tetragonal GeTeZr [No. 129] was studied in r2SCAN, where its ω_p equals 3.45 eV, its RMS Fermi velocity equals 7.25 ×10⁵ m/s, its ρ_0 × λ equals 31.7 ×10⁻¹⁶ Ω m², its ω_p,min equals 1.19 eV, its Drude plasma energy (maximum over directions) equals 4.14 eV and its ρ_0λ along the best axis equals 22.6 ×10⁻¹⁶ Ω m².
Within r2SCAN, orthorhombic Al5Ir3La [No. 62] is found to have an ω_p of 3.13 eV, an RMS Fermi velocity of 3.94 ×10⁵ m/s, a ρ_0 × λ of 21.1 ×10⁻¹⁶ Ω m², an ω_p,min of 1.97 eV, a Drude plasma energy (maximum over directions) of 4.64 eV and a ρ_0λ along the best axis of 9.87 ×10⁻¹⁶ Ω m².
Within r2SCAN, tetragonal CoFe2PdPt4 [No. 99] is found to have an ω_p of 6.33 eV, an RMS Fermi velocity of 5.36 ×10⁵ m/s, a ρ_0 × λ of 7.99 ×10⁻¹⁶ Ω m², an ω_p,min of 4.85 eV, a Drude plasma energy (maximum over directions) of 6.96 eV and a ρ_0λ along the best axis of 6.28 ×10⁻¹⁶ Ω m².
Within r2SCAN, monoclinic AlBa2Pd2 [No. 15] is found to have an ω_p of 2.37 eV, an RMS Fermi velocity of 4.62 ×10⁵ m/s, a ρ_0 × λ of 43.7 ×10⁻¹⁶ Ω m², an ω_p,min of 1.68 eV, a Drude plasma energy (maximum over directions) of 3.15 eV and a ρ_0λ along the best axis of 26.7 ×10⁻¹⁶ Ω m².
Within r2SCAN, hexagonal PtRe6Rh [No. 187] is found to have an ω_p of 4.63 eV, an RMS Fermi velocity of 4.82 ×10⁵ m/s, a ρ_0 × λ of 12.2 ×10⁻¹⁶ Ω m², an ω_p,min of 4.53 eV, a Drude plasma energy (maximum over directions) of 4.82 eV and a ρ_0λ along the best axis of 11.4 ×10⁻¹⁶ Ω m².
rhombohedral AgGaPt2Sc4 [No. 166] was studied in r2SCAN, where its ω_p equals 4.34 eV, its RMS Fermi velocity equals 4.95 ×10⁵ m/s, its ρ_0 × λ equals 13.3 ×10⁻¹⁶ Ω m², its ω_p,min equals 4.14 eV, its Drude plasma energy (maximum over directions) equals 4.44 eV and its ρ_0λ along the best axis equals 12.8 ×10⁻¹⁶ Ω m².
monoclinic Au6ScZr5 [No. 8] was studied in r2SCAN, where its ω_p equals 2.45 eV, its RMS Fermi velocity equals 2.87 ×10⁵ m/s, its ρ_0 × λ equals 25.6 ×10⁻¹⁶ Ω m², its ω_p,min equals 1.82 eV, its Drude plasma energy (maximum over directions) equals 3.35 eV and its ρ_0λ along the best axis equals 14.8 ×10⁻¹⁶ Ω m².
monoclinic Ge5Pt6 [No. 11] was studied in r2SCAN, where its ω_p equals 3.16 eV, its RMS Fermi velocity equals 6.06 ×10⁵ m/s, its ρ_0 × λ equals 31.7 ×10⁻¹⁶ Ω m², its ω_p,min equals 2.09 eV, its Drude plasma energy (maximum over directions) equals 4.25 eV and its ρ_0λ along the best axis equals 19.1 ×10⁻¹⁶ Ω m².
Within r2SCAN, UReC2 [Pnma] is found to have an ω_p of 1.89 eV, an RMS Fermi velocity of 1.92 ×10⁵ m/s, a ρ_0 × λ of 30.5 ×10⁻¹⁶ Ω m², an ω_p,min of 1.73 eV, a Drude plasma energy (maximum over directions) of 2.03 eV and a ρ_0λ along the best axis of 27.9 ×10⁻¹⁶ Ω m².
tetragonal As4MnRh3Sr2 [No. 115] was studied in r2SCAN, where its ω_p equals 2.93 eV, its RMS Fermi velocity equals 3.39 ×10⁵ m/s, its ρ_0 × λ equals 21.9 ×10⁻¹⁶ Ω m², its ω_p,min equals 1.58 eV, its Drude plasma energy (maximum over directions) equals 3.41 eV and its ρ_0λ along the best axis equals 16.5 ×10⁻¹⁶ Ω m².
tetragonal Co2MnMo [No. 123] was studied in r2SCAN, where its ω_p equals 4.46 eV, its RMS Fermi velocity equals 3.64 ×10⁵ m/s, its ρ_0 × λ equals 10.5 ×10⁻¹⁶ Ω m², its ω_p,min equals 4.23 eV, its Drude plasma energy (maximum over directions) equals 4.88 eV and its ρ_0λ along the best axis equals 8.45 ×10⁻¹⁶ Ω m².
orthorhombic AgBa4Zn3 [No. 25] was studied in r2SCAN, where its ω_p equals 2.68 eV, its RMS Fermi velocity equals 3.23 ×10⁵ m/s, its ρ_0 × λ equals 24.1 ×10⁻¹⁶ Ω m², its ω_p,min equals 1.81 eV, its Drude plasma energy (maximum over directions) equals 3.14 eV and its ρ_0λ along the best axis equals 19.0 ×10⁻¹⁶ Ω m².
Within r2SCAN, orthorhombic Ni4Sn4Sr3 [No. 71] is found to have an ω_p of 3.45 eV, an RMS Fermi velocity of 4.07 ×10⁵ m/s, a ρ_0 × λ of 17.9 ×10⁻¹⁶ Ω m², an ω_p,min of 2.15 eV, a Drude plasma energy (maximum over directions) of 4.25 eV and a ρ_0λ along the best axis of 12.4 ×10⁻¹⁶ Ω m².
orthorhombic MnSi3V12 [No. 47] was studied in r2SCAN, where its ω_p equals 2.24 eV, its RMS Fermi velocity equals 1.71 ×10⁵ m/s, its ρ_0 × λ equals 18.4 ×10⁻¹⁶ Ω m², its ω_p,min equals 2.18 eV, its Drude plasma energy (maximum over directions) equals 2.28 eV and its ρ_0λ along the best axis equals 17.9 ×10⁻¹⁶ Ω m².
ScHfAu4 [P4/mmm] was studied in r2SCAN, where its ω_p equals 3.63 eV, its RMS Fermi velocity equals 6.62 ×10⁵ m/s, its ρ_0 × λ equals 25.3 ×10⁻¹⁶ Ω m², its ω_p,min equals 1.45 eV, its Drude plasma energy (maximum over directions) equals 4.32 eV and its ρ_0λ along the best axis equals 17.8 ×10⁻¹⁶ Ω m².
Within r2SCAN, orthorhombic Ag5Au6Sb [No. 71] is found to have an ω_p of 5.47 eV, an RMS Fermi velocity of 8.55 ×10⁵ m/s, a ρ_0 × λ of 14.9 ×10⁻¹⁶ Ω m², an ω_p,min of 5.04 eV, a Drude plasma energy (maximum over directions) of 5.91 eV and a ρ_0λ along the best axis of 13.0 ×10⁻¹⁶ Ω m².